DFT results

1. cubic TaRuAs [F-43m]: GGA-PBEsol cell volume (12 atoms) 206.0 Å³
2. BaCaPd4Bi4 [I4/mmm]: r²SCAN unit-cell volume 532.0 Å³, number of formula units Z 2
3. tetragonal PdCuAl2 [P4/mmm]: MACE-MPA-0 (machine-learned potential) volume of the unit cell (Z = 1) 55.14 Å³
4. monoclinic AlBO3 (aluminum orthoborate) [C2/c]: PBE0 unit-cell volume (40 atoms) 298.0 Å³
5. monoclinic K2NaAlH5 [Cm]: r²SCAN cell volume V 1067 Å³, number of atoms in the cell 72
6. orthorhombic SrGe2F11 [Ima2]: r²SCAN volume of the conventional unit cell (56 atoms) 910.6 Å³
7. tetragonal Ta2CoRu5 [I4/mmm]: r²SCAN+SOC unit cell volume 225.6 Å³, number of formula units Z 2
8. rhombohedral Li2Co3TaO8 [R-3m]: vdW-DF-cx volume of the conventional unit cell (hexagonal axes, 42 atoms) 407.4 Å³